Mg3La in Fm-3m, #225 by PET-OMAD-S (machine-learned potential) -> lowest optical phonon at the zone centre (negative if imaginary) 147.9 cm⁻¹, mean linear thermal expansion coefficient at 300 K 20.23 10⁻⁶/K, mean Grüneisen parameter at 300 K 1.380, heat capacity at constant pressure at 300 K 97.60 J/(mol K), entropy at 298.15 K 147.44 J/(mol K)
InAl5N6 in P31m by DFT (r2SCAN) -> lowest optical phonon at the zone centre (negative if imaginary) 177.7 cm⁻¹, mean linear thermal expansion coefficient at 300 K 3.163 10⁻⁶/K, mean Grüneisen parameter at 300 K 0.807, heat capacity at constant pressure at 300 K 188.9 J/(mol K), entropy at 298.15 K 138.7 J/(mol K)
ordered Sn0.125Si0.875 in Pmm2, #25 by PET-OMAD-S (machine-learned potential) -> lowest optical phonon at the zone centre (negative if imaginary) 70.37 cm⁻¹, mean linear thermal expansion coefficient at 300 K 2.575 10⁻⁶/K, mean Grüneisen parameter at 300 K 0.382, heat capacity at constant pressure at 300 K 20.78 J/(mol K), entropy at 298.15 K 23.35 J/(mol K)
Al4PAs2Sb in P-4m2 by DFT (PBEsol) -> lowest optical phonon at the zone centre (negative if imaginary) 61.97 cm⁻¹, mean linear thermal expansion coefficient at 300 K 3.790 10⁻⁶/K, mean Grüneisen parameter at 300 K 0.515, heat capacity at constant pressure at 300 K 176.16 J/(mol K), entropy at 298.15 K 220.88 J/(mol K)